Computed values

1. L12 Mn3Ge (Pm-3m), dilute Sn impurity: r²SCAN (remark: it replaces Ge) heat of solution at saturation 0.21 eV, change of volume 10.3 Å³ per solute atom